[vdW-DF2] Hf2Se3 (#163), neutral V(Hf) defect (site 2 of 3), Hf-rich limit, 40-atom supercell: E_form = -0.43 eV
[WC] Ta3Ni (Pm-3n), neutral N interstitial, 32-atom cell, Ni-rich (remark: doubtful: it includes the strain energy of another functional's geometry): E_form = -1.32 eV
[DFT (r2SCAN)] Ba4Ru3O10 (#64), neutral V(Ba) defect, Wyckoff site 8f, x = 0, y = 0.04, z = 0.36, Ba-rich chemical potential: E_form = 5.70 eV
[r2SCAN+SOC] ScPt7 (#225), neutral Sc(Pt) defect (next to 12 Pt), Sc-rich limit, 32-atom supercell: E_form = -4.66 eV
[PBEsol+D3(BJ)] LiH2SeI (#51), neutral V(Li) defect, 40-atom supercell, referenced to the pure elements (remark: doubtful: it includes the strain energy of another functional's geometry): E_form = 3.32 eV
[DFT (r2SCAN)] ScMnPt2 (Pmmm), neutral Mn vacancy, Mn-rich: E_form = 1.54 eV
[MACE-MPA-0+D3(BJ) (machine-learned potential)] Ba3HfTi2O9 (#164), neutral V(Ti) defect, 30-atom supercell, referenced to the pure elements: E_form = 13.98 eV
[DFT (r2SCAN)] AuCu3-type NpPd3, neutral Pd(i) defect, Pd-rich limit, 32-atom supercell (remark: doubtful: it includes the strain energy of another functional's geometry): E_form = 0.75 eV